Simulation summary

r2SCAN + SOC run on elpasolite Cs2NaGdF6 finished: spin magnetization μ₀M = 0.43 T
r2SCAN meta-GGA run on yttrium hafnium aluminum carbide Y2Hf4Al3C3 (space group C2/c, #15) finished: density of states at the Fermi level = 0.32 per eV per atom